Calculated properties

Crystal  Symmetry  Theory  Result
tetragonal AuKC2  No. 131  optB88-vdW  unit cell volume (Z = 2) 198.0 Å³
cubic RuSe2  No. 205  r2SCAN+D4  unit cell volume 211.0 Å³; number of formula units Z 4
tetragonal SnTiSc  No. 129  r2SCAN  unit cell volume (6 atoms) 129.7 Å³; volume per atom 21.62 Å³
trigonal NiPtBa6  No. 163  PET-OMat-S (machine-learned potential)  unit cell volume 784.4 Å³; number of atoms in the cell 16
cubic AlRhVHf  No. 216  PBE  unit cell volume (Z = 4) 257.0 Å³
monoclinic Ga2Tb4O9  No. 14  r2SCAN  unit cell volume 851.4 Å³; number of formula units Z 4
half-Heusler SnNiHf  -  HSE06+D3  unit cell volume 215.2 Å³; number of formula units Z 4; volume per atom 17.93 Å³
cubic perovskite SnPbO3  -  CHGNet 0.3.0 (machine-learned potential)  unit cell volume (5 atoms) 70.27 Å³; volume per atom 14.05 Å³
Ca2Pd2P  C2/c  r2SCAN  unit cell volume 396.4 Å³; number of atoms in the cell 20
orthorhombic Cd2Zn2STe3  No. 35  PET-OMat-S (machine-learned potential)  unit cell volume 483.3 Å³; number of formula units Z 2
orthorhombic GaTiSi  No. 63  r2SCAN  unit cell volume 179.3 Å³; number of formula units Z 4
tetragonal Zn4Pt5Ni  No. 123  r2SCAN+rVV10  unit cell volume 137.9 Å³; number of atoms in the cell 10
hexagonal LiCaAs  No. 187  PET-OMAD-S (machine-learned potential)  unit cell volume (3 atoms) 62.32 Å³; volume per atom 20.77 Å³
orthorhombic PdLa  No. 63  HSE06  unit cell volume 206.2 Å³; number of formula units Z 4
hexagonal ReTaS2Te2  No. 187  PBE+D3(BJ)  unit cell volume 120.2 Å³; number of atoms in the cell 6
cubic BiSm  No. 225  r2SCAN  unit cell volume 265.4 Å³; number of atoms in the cell 8; volume per atom 33.17 Å³
tetragonal Fe2Cs6Cl5F7  No. 123  r2SCAN+U+rVV10  unit cell volume 484.4 Å³; number of formula units Z 1
tetragonal Ga2AgPd  No. 123  r2SCAN  unit cell volume (Z = 1) 62.79 Å³
orthorhombic NbLi2Se2  No. 42  SevenNet-0 (machine-learned potential)  unit cell volume 852.7 Å³; number of atoms in the cell 40
monoclinic SnAuAs  No. 5  r2SCAN+D3(BJ)-ATM  unit cell volume (12 atoms) 295.3 Å³
monoclinic ordered Cd0.375Zn0.625S0.625Se0.375  No. 8  SevenNet-0 (machine-learned potential)  unit cell volume (32 atoms) 755.5 Å³
orthorhombic Ni2PdFe  No. 25  PBEsol  unit cell volume (8 atoms) 94.26 Å³; volume per atom 11.78 Å³
tetragonal VSr2LuO6  No. 123  PBE  unit cell volume 135.7 Å³; number of formula units Z 1
tetragonal Al4Mn  No. 87  r2SCAN  unit cell volume (Z = 2) 148.3 Å³; volume per atom 14.83 Å³